Calculated properties

According to r2SCAN+DMFT at 600 K with a fixed double counting, Ga₃Co₄Ge [No. 146] has a relative DMFT spectral weight of the magnetic ions at the poorer gap edge (taken as 0 for no gap or a gap set by a wide band) of 0.00 % and an electronic heat capacity coefficient by DMFT of 30.56 mJ/(mol K²). At the r2SCAN level, IrCoMn₄Si₂ [No. 115] shows an energy above the ground-state hull of 122 meV per atom, an E_coh of 4.62 eV/atom, a total DOS at the Fermi energy of 0.56 per eV per atom, a bare electronic specific heat coefficient γ of 10.48 mJ/(mol K²), a calculated density of 9.12 g cm⁻³ and a formation energy with SOC of -0.357 eV/atom. At the r2SCAN level, delafossite CuScO₂ [No. 166] shows a lowest Γ-point phonon frequency excluding acoustic modes (imaginary reported as negative) of 133.3 cm-1, a linear thermal expansion coefficient perpendicular to the c axis at room temperature of 5.701 ppm/K, a linear thermal expansivity along c at room temperature of -1.177 ppm/K, a Grüneisen coefficient at a temperature of 300 K of 0.574, a constant-pressure heat capacity at room temperature of 78.24 J/(mol K) and an entropy at 298.15 K of 85.72 J/(mol K). At the r2SCAN level, SnHf [No. 198] shows an energy above the ground-state hull of 98 meV per atom, an E_coh of 5.11 eV/atom, a total DOS at the Fermi energy of 0.86 per eV per atom, a bare electronic specific heat coefficient γ of 4.06 mJ/(mol K²), a calculated density of 10.99 g cm⁻³ and a formation energy with SOC of -0.300 eV/atom.